Calculated properties

* YNa2SbO4 (P2/m): DFT-PBEsol cell volume V (Z = 1) 111.1 Å³, volume per atom 13.89 Å³
* In2Sc2Se5S (Cm): rVV10 unit cell volume 537.3 Å³, number of formula units Z 2
* MgGa2SiN4 (Pmm2): DFT-PBEsol unit cell volume (Z = 1) 88.60 Å³, volume per atom 11.08 Å³
* SnSr3OS4 (Pnma): DFT-r2SCAN cell volume (36 atoms) 968.8 Å³
* GaB2P2Sb (P3m1): vdW-DF3-opt2 unit-cell volume 100.2 Å³, number of atoms in the cell 6
* Y3Ga2ScN6 (C2/m): DFT (LDA) cell volume 284.3 Å³, number of formula units Z 2, volume per atom 11.85 Å³
* Pb2Pt (Fm-3m): SOGGA unit-cell volume (Z = 4) 297.2 Å³, volume per atom 24.77 Å³
* Al2ZnAuY (I4mm): DFT-r2SCAN volume of the conventional unit cell (10 atoms) 189.2 Å³
* Al12CuCo (R-3): MACE-MPA-0 (machine-learned potential) volume of the conventional unit cell (hexagonal axes) 639.8 Å³, number of atoms in the cell 42, volume per atom 15.23 Å³
* ZnRh2Hf (Immm): DFT-r2SCAN cell volume (8 atoms) 120.7 Å³, volume per atom 15.09 Å³
* SnGa5Sb3Te (P1): r2SCAN+rVV10 unit cell volume 288.5 Å³, number of formula units Z 1
* ScK2RbBr6 (R3): r2SCAN+SOC cell volume (hexagonal axes, 30 atoms) 1136 Å³, volume per atom 37.85 Å³
* LiAgCo2O4 (P63/mmc): PBE+U volume of the conventional unit cell (Z = 2) 169.3 Å³, volume per atom 10.58 Å³
* TaNi2Cu3O6 (C2/m): r2SCAN+U volume of the unit cell 277.7 Å³, number of formula units Z 2
* TmYBC2 (I4mm): DFT-r2SCAN cell volume (Z = 2) 140.6 Å³
* PbYPS (P4/mmm): DFT-PBEsol cell volume (Z = 1) 94.70 Å³